According to r2SCAN, AgRhF6 (P-1) has an effective density of valence states at 300 K of 1.7e+20 per cm³, a distance to the next valence band of its spin of 0.20 eV and a distance to the valence top of the other spin of 0.32 eV.